First-principles data

LiCaLaCl6 (space group P3) / r²SCAN+rVV10 / unit cell volume (9 atoms): 201.7 Å³
MoS2Se6TiW2 (space group Pmm2, #25) / GFN1-xTB (tight binding) (remark: doubtful: it relaxed to a cell whose proportions differ from the given one's by over 8%) / unit cell volume: 221.9 Å³ / number of atoms in the cell: 12
CSi6V10 (space group P-31m, #162) / PET-MAD-S 1.6 (machine-learned potential) / unit cell volume (17 atoms): 209.2 Å³
Ag2HgS2Se2Si (space group C2, #5) / PET-MAD-S 1.6 (machine-learned potential) / unit cell volume: 383.1 Å³ / number of formula units Z: 2